Computed values

* Pd<sub>5</sub>Sn (C2/m): r2SCAN meta-GGA bare Drude plasma energy 4.87 eV, lowest principal unscreened plasma frequency 4.69 eV, LSPR quality factor −ε′/ε″ (λ = 633 nm) 0.48, total solar absorptance of an opaque surface 33 %, visible light transmittance of a 10 nm film 25 %, width of the hyperbolic frequency range 0.00 eV
* CaNi5Ge3 (P4/mbm): r2SCAN meta-GGA unscreened plasma frequency 2.91 eV, Fermi velocity v<sub>F</sub> (rms) 3.23 ×10⁵ m/s, λ × ρ<sub>0</sub> 20.3 ×10⁻¹⁶ Ω m², minimum unscreened plasma frequency 1.71 eV, max. plasma freq. 3.36 eV, ρ<sub>0λ</sub> along the best axis 15.7 ×10⁻¹⁶ Ω m²
* HfP<sub>2</sub>Sc (I4<sub>1</sub>/amd): DFT (PBEsol) C33 307.9 GPa, C44 54.35 GPa, polycrystalline Poisson's ratio ν (Hill average) 0.241, polycrystalline P-wave velocity 5.946 km s⁻¹, transverse sound velocity v<sub>t</sub> of the polycrystalline aggregate 3.472 km s⁻¹, Debye temperature Θ<sub>D</sub> from the average sound velocity 440.5 K
* SnY<sub>5</sub>Zn<sub>2</sub> (I4/mcm): r2SCAN meta-GGA principal EFG component V<sub>zz</sub> at the Zn site -4.09 ×10²¹ V/m², asymmetry parameter of the electric field gradient at Zn 0.50, magnitude of the Zn quadrupole coupling constant 12.1 MHz, highest nuclear quadrupole resonance frequency of zinc 3.47 MHz, principal EFG component V<sub>zz</sub> at the Sn site -4.73 ×10²¹ V/m², asymmetry parameter of the electric field gradient at Sn 0.00
* MnSi<sub>3</sub>Ta<sub>2</sub> (P6<sub>3</sub>/mmc): r2SCAN meta-GGA abs(m<sub>spin</sub>) on Mn (SOC) 1.15 μB, total m<sub>s</sub> (with SOC) 1.11 μB per formula unit
* MgCd2HgS4 (I-42m), +1% biaxial strain in the (001) plane: DFT (PBEsol) min. optical phonon freq. at Γ (imag. as negative) 43.12 cm^-1
* AuH<sub>3</sub>K<sub>2</sub> (C2/c): r2SCAN meta-GGA average K Bader charge 0.80 e, average Au Bader charge -0.32 e, average H Bader charge -0.42 e
* SrPtAs (P63/mmc), (0001) surface, ending in half a plane of Sr over PtAs: r2SCAN meta-GGA change in distance of the outermost Sr atoms from the slab midplane on relaxation -0.40 Å
* O<sub>6</sub>PbRuTe (P312): r2SCAN meta-GGA magnetic moment 0.22 Bohr magnetons per atom
* cubic Br<sub>3</sub>CsPb, ε = +1% along [110], all other strain components zero: DFT (PBEsol) (remark: doubtful: the result may have an error that comes from the set-up or the analysis) electron effective mass 0.21 m_0
* Al<sub>2</sub>TaV (P4/mmm): r2SCAN meta-GGA 450 nm reflectance 49 %, 550 nm reflectance 54 %, 633 nm reflectance 60 %, 650 nm reflectance 62 %
* CFN<sub>2</sub>Y (P2<sub>1</sub>/m), O dopant on a N site (O<sub>N</sub>), position 2e, fractional coordinates 0.56, 0.25, 0.78, with the crystal's decomposition phases as atomic reservoirs: r²SCAN with HSE06 band edges energy of formation for net charge +1 with the electron chemical potential at the VBM 0.12 eV, energy of formation for net charge 0 with the electron chemical potential at the VBM 3.57 eV, energy of formation for net charge -1 with the electron chemical potential at the VBM 6.69 eV
* CaF<sub>8</sub>Li<sub>2</sub>Mo (I-4): r²SCAN+U saturation magnetic polarisation J<sub>s</sub> 0.18 T
* Ni<sub>2</sub>O<sub>6</sub>Te (P4<sub>2</sub>/mnm): r²SCAN+U mean Ni Bader volume 7.5 Å3, mean Te Bader volume 8.7 Å3, mean O Bader volume 11.2 Å3
* BiBr<sub>2</sub>F (Immm): HSE06 hybrid DFT computed E<sub>g</sub> (direct) 3.59 eV, computed electronic band gap E<sub>g</sub> with SOC included 2.59 eV, computed lowest direct bandgap including spin-orbit interaction 2.67 eV
* Cd<sub>3</sub>Mg<sub>7</sub>S<sub>8</sub>Se<sub>2</sub> (P3m1), (10-10) surface plane: r2SCAN meta-GGA surface energy γ 0.52 J m⁻²